When Pd2Au2Zn5 in P-1 is calculated with r2SCAN meta-GGA, the free-carrier plasma frequency is 6.53 eV, the Fermi-surface rms average of v_F is 9.49 ×10⁵ m/s, the ρ_0 × λ is 11.8 ×10⁻¹⁶ Ω m², the ħω_p,min is 6.31 eV, the plasma frequency along the direction where it is highest is 6.78 eV and the resistivity–mean free path product along the best axis is 11.3 ×10⁻¹⁶ Ω m².
We ran r2SCAN+rVV10 on tetragonal Y₅Bi₄Se (yttrium bismuth selenide) in I4/m and found that its formation energy from the elements is -1.31 eV atom⁻¹.
We ran r2SCAN meta-GGA on tetragonal Ti₂Y₂Ge₂N in I4/mmm and found that its net spin moment is 0.38 μB/atom.
When the TaN(101̄0) [P6̄2m]/WSe₂(0001) [P6₃/mmc] interface is calculated with r2SCAN+rVV10 with HSE06 band edges (remark: this method failed a lab check: a barrier's change between two metals on one substrate), the E_c − E_F at the interface is 0.391 eV and the E_F − E_v at the interface is 1.02 eV.
When RbHgF4 in C2/c is calculated with r2SCAN meta-GGA, the nearest-neighbour bond length d(Hg–F) is 2.05 Å and the nearest-neighbour bond length d(Rb–F) is 2.78 Å.
When rhombohedral NiTi₂P₃O₁₂ in R3̄c is calculated with r2SCAN+U, the basal-plane hole effective mass is 10 mₑ and the m_h* (∥ c) is 6.4 mₑ.
When orthorhombic intermetallic Y₃Co₃Al₄ in Pnma is calculated with r2SCAN meta-GGA, the maximum spin moment within an atomic sphere is 1.40 μ_B, the average spin splitting within 1 eV below the valence band maximum is 0.009 eV, the mean spin splitting ⟨ΔE_s⟩ of the empty bands (lowest 1 eV) is 0.013 eV and the min E(other magnetic orders) − min E(altermagnetic orders) is 1.0 meV per magnetic atom.
When orthorhombic BaTb₂NiO₅ (barium terbium nickel oxide) in Immm is calculated with r2SCAN+U, the ΔE to next VB (same spin) is 0.33 eV.